DFT results

MnRu2Ir5 [#139] / r²SCAN (remark: metallic, and in good metals electrons carry most of the heat) / bulk over shear modulus 1.57 / longitudinal sound speed 5.68 km/s / transverse sound speed 3.33 km/s / mean sound speed 3.70 km/s / Debye temperature 458 K / minimum lattice thermal conductivity 1.2 W/(m K)
Na2Be2Si3O9 [#62] / r²SCAN / bulk over shear modulus 1.52 / longitudinal sound speed 7.36 km/s / transverse sound speed 4.36 km/s / mean sound speed 4.82 km/s / Debye temperature 631 K / minimum lattice thermal conductivity 1.7 W/(m K)
NaB6C6N12H30I [#148] / r²SCAN+rVV10 / bulk over shear modulus 2.18 / longitudinal sound speed 4.24 km/s / transverse sound speed 2.26 km/s / mean sound speed 2.53 km/s / Debye temperature 350 K / minimum lattice thermal conductivity 1.1 W/(m K)
MnRuZn2 [I4/mmm] / r²SCAN (remark: metallic, and in good metals electrons carry most of the heat) / bulk over shear modulus 2.45 / longitudinal sound speed 5.13 km/s / transverse sound speed 2.64 km/s / mean sound speed 2.95 km/s / Debye temperature 368 K / minimum lattice thermal conductivity 1.0 W/(m K)